An interstitial boron atom in orthorhombic La9Ni5O19 (space group Fmm2) was studied in r2SCAN+U (remark: may include the filling of a band), where its single-atom boron binding energy in the host equals 4.41 eV.